DFT (PBEsol) predicts that Cs2Ir2Pt2GeSiAs2 [C2] has a conventional cell volume of 469.8 Å³ and a number of formula units Z of 2.

PET-MAD-S 1.6+D3(BJ) (machine-learned potential) predicts that CaNbOsGa [F-43m] has a conventional cell volume of 264.6 Å³ and a number of atoms in the cell of 16.

r2SCAN meta-GGA predicts that orthorhombic W₂CuGa [#47] has a conventional cell volume of 57.97 Å³, a number of formula units Z of 1 and a volume per atom of 14.49 Å³.

r2SCAN meta-GGA gives La2Ga6AlB [P-3m1] a conventional cell volume (10 atoms) of 195.0 Å³.

r2SCAN meta-GGA gives rhombohedral GeCl [#166] a conventional cell volume (hexagonal axes, 12 atoms) of 350.8 Å³.

r2SCAN+rVV10 predicts that orthorhombic MgRu₂Te₅ [#36] has a conventional cell volume of 3768 Å³ and a number of formula units Z of 20.

PBE+U gives Co3Cr4O6F6 [I-43m] a conventional cell volume (Z = 2) of 546.4 Å³.

DFT (PBEsol) gives monoclinic La₃Te₂O [#12] a conventional cell volume of 316.2 Å³ and a number of formula units Z of 2.

r2SCAN meta-GGA predicts that Ba5Au2O8 [I4/mmm] has a conventional cell volume of 526.5 Å³ and a number of formula units Z of 2.

r2SCAN meta-GGA gives orthorhombic Bi₂MgO₆ [#60] a conventional cell volume (36 atoms) of 449.6 Å³ and a volume per atom of 12.49 Å³.

DFT (PBEsol) gives rhombohedral AgTlS₂ [#166] a conventional cell volume (hexagonal axes) of 238.6 Å³ and a number of formula units Z of 3.

DFT-LDA gives BaLaTe2 [R-3m] a conventional cell volume (hexagonal axes) of 427.1 Å³, a number of atoms in the cell of 12 and a volume per atom of 35.59 Å³.

MACE-MPA-0 (machine-learned potential) predicts that cubic NaMgIrH₆ [#216] has a conventional cell volume of 325.8 Å³ and a number of atoms in the cell of 36.

r2SCAN meta-GGA gives trigonal Na₂CdSe₂ [#156] a conventional cell volume of 125.0 Å³, a number of atoms in the cell of 5 and a volume per atom of 25.01 Å³.

r2SCAN meta-GGA gives La5Au3 [P63/mcm] a conventional cell volume (16 atoms) of 482.4 Å³.

r2SCAN meta-GGA predicts that tetragonal Rb₂OsO₅ [#107] has a conventional cell volume (16 atoms) of 323.5 Å³.